intermetallic Ir4CuAl3 in No. 47 | SevenNet-0 (machine-learned potential) | volume of the conventional unit cell 110.0 Å³ | number of formula units Z 1
NiAs-type magnesium selenide | PBEsol | cell volume V 81.15 Å³ | number of formula units Z 2 | volume per atom 20.29 Å³